Q: What does r²SCAN give for Sr₂ZnPdO₅ [Cmc2₁]?
A: The bulk elastic modulus is 84 GPa.

Task: estimate the PET-OMat-S (machine-learned potential) result for Ni₈Al₂P [Immm].
Answer: bulk elastic modulus 175 GPa

Task: estimate the PET-OMAD-S (machine-learned potential) result for In₅P₂As₂Sb [R3m].
Answer: bulk elastic modulus 54 GPa

Task: estimate the r2SCAN+rVV10 result for CsLiCl₂ [C2/c].
Answer: bulk elastic modulus 18 GPa